DFT results

compound	space group	system	method	remark	result	measured
C4H3N3	Pc, monoclinic	+3% uniaxial strain along [001]	r2SCAN+D3(BJ)-ATM	doubtful	mean electron mass 3.46 electron masses	-
natisite-type Na2TiGeO5	-	-	DFT-r2SCAN	-	r2SCAN gap without the coupling 3.86 eV	-
Pd12AgBi3	P4/mmm, tetragonal	-	DFT-r2SCAN	-	unscreened plasma energy of free electrons 2.26 eV; least unscreened plasma energy over polarisations 1.95 eV; plasmonic quality −ε1/ε2 at 633 nm 0.19; sunlight absorbed by an opaque piece 35 %; daylight through a 10 nm film 15 %; width of hyperbolic range 0.00 eV	-
CuPt-ordered InGaP2	R3m, rhombohedral	+3% biaxial strain in the (10-10) plane	DFT-HSE06	-	calculated smallest direct gap 1.094 eV	unstrained Ga0.5In0.5P (CuPt-ordered, R3m): band gap = 1.85 eV (298 K, ordered alloy, smallest gap observed)
Gd2Re3B6	C2/c, monoclinic	(1 1 -1) face, terminated by B over Gd	DFT-r2SCAN	-	tensile surface stress averaged over directions 2.8 N/m	-
rhombohedral double perovskite Ba2LaIrO6	-	-	DFT-r2SCAN	-	states at Fermi level with spin-orbit coupling 0.19 per eV per atom	-
MnSn2O2Br2	C2/m, monoclinic	-	r2SCAN+U+rVV10	-	calculated layer band gap 2.67 eV; calculated layer least direct gap 2.75 eV; calculated layer band gap with spin-orbit coupling 2.64 eV	-
GaAl7N8	Cm	Ga vacancy	DFT-HSE06	-	zero phonon line (electron capture at charge -2) 2.29 eV; relaxation energy (electron capture at charge -2) 0.69 eV; mean phonon energy (electron capture at charge -2) 78 meV; lower bound on the Huang Rhys factor (electron capture at charge -2) 8.9; classical barrier to nonradiative capture (electron capture at charge -2) 0.92 eV; emission peak if radiative (electron capture at charge -2) 1.59 eV	-
C12H21ClO3Sn2	P-1, triclinic	-	r2SCAN+rVV10 shifted to the HSE06 gap	-	refractive index at long wavelengths 1.67; electronic permittivity 2.79; refractive index at 589 nm 1.69; birefringence at long wavelengths 0.044; birefringence at 589 nm 0.051; Abbe number 42	-
Hf5Se4	I4/m, tetragonal	(1 1 0) face, 14.6 Å film	DFT-PBEsol	-	surface energy 0.71 J/m²	-
V3MnRu2	P4/mmm, tetragonal	-	DFT-r2SCAN	-	interband ε2 (0.5 eV) 74; interband ε2 (0.75 eV) 41; interband ε2 (1 eV) 32; interband ε2 (1.25 eV) 34; interband ε2 (1.5 eV) 28; interband ε2 (2 eV) 31	-
LaCuOS(001)/MoSe2(0001) interface	-	-	r2SCAN+rVV10 with HSE06 band edges	-	valence offset (film less substrate) 0.483 eV; conduction offset (film less substrate) 1.94 eV	-